Calculated properties

When Li6MnCl8 (Fm-3m) is calculated with r2SCAN+U, the shear modulus is 20 GPa and the E is 49 GPa. When terbium rhodium germanide (TbRhGe2) (Immm, #71) is calculated with r²SCAN, the Ge 4p orbital occupancy per atom is 2.7 and the EF-referenced center of mass of the occupied Ge 4p partial DOS is -3.17 eV. We ran r²SCAN on YMgRhIr (F-43m) and found that its color coordinate L* is 80, its CIELAB red-green coordinate a* is 2, its CIELAB yellow-blue coordinate b* is 9 and its C* value in CIELAB color space is 9. We ran r²SCAN on the La-Rh-Au compound La3RhAu2 (C2/m, #12) and found that its La 5d partial density of states at the Fermi level per eV per La atom is 0.61, its La 4f partial density of states at the Fermi level per eV per La atom is 0.077, its Rh 4d partial density of states at the Fermi level per eV per Rh atom is 0.081 and its Au 5d partial density of states at the Fermi level per eV per Au atom is 0.029. We ran r²SCAN on elpasolite Cs2KInF6 (Fm-3m, #225) and found that its Cs 5p orbital occupancy per atom is 5.9, its Cs 5p-band center vs. VBM (occupied states) is -4.45 eV, its K 3p orbital occupancy per atom is 6.0, its K 3p-band center vs. VBM (occupied states) is -8.99 eV, its In 5s orbital occupancy per atom is 0.4 and its In 5s-band center vs. VBM (occupied states) is -3.32 eV. When a Cr2AlC(10-10)/AlGaAs2(100) [zincblende (110)] junction is calculated with r2SCAN+rVV10, the shortest distance across the interface is 2.45 Å and the interface dipole potential step ΔV is 0.15 eV. When the Fe-Ni compound FeNi7 (Fm-3m, #225) is calculated with HSE06 (remark: doubtful: the cell isn't fully relaxed), the lowest ω_opt(Γ) (< 0 if imaginary) is 152.3 cm⁻¹. When Cs2InTiBr6 (C2/m) is calculated with r2SCAN+U+rVV10 shifted to the HSE06 gap, the static index of refraction (electronic only) is 1.93, the electronic dielectric constant is 3.71, the real refractive index (589 nm) is 2.06, the static electronic birefringence is 0.077, the double refraction for 589 nm light is 0.165 and the energy at which direct absorption first reaches 1 per micrometre is 2.27 eV. When the Ca-Ir-In-Sn compound CaIr4In2Sn4 (I-42m, #121) is calculated with r²SCAN, the density of electronic states at εF is 0.058 per eV per atom. We ran r²SCAN on the HfO2–Ru3Ca interface (remark: a learned potential made the glass; this method failed a lab check: effective work function on HfO₂) and found that its Φm,eff is 3.38 eV. We ran r²SCAN on calcium vanadium platinum silicide (Ca2VPt3Si4) (P-4m2, #115) and found that its V 3d orbital occupancy per atom is 4.0, its EF-referenced center of mass of the occupied V 3d partial DOS is -1.60 eV, its Pt 5d orbital occupancy per atom is 9.0, its EF-referenced center of mass of the occupied Pt 5d partial DOS is -4.38 eV, its Si 3p orbital occupancy per atom is 3.1 and its EF-referenced center of mass of the occupied Si 3p partial DOS is -3.66 eV. We ran r2SCAN+rVV10 on PdTe2Se2 (C2/m, #12) and found that its reflectivity at 450 nm is 46 %, its reflectivity at 550 nm is 50 %, its reflectivity at 633 nm is 57 % and its reflectivity at 650 nm is 57 %.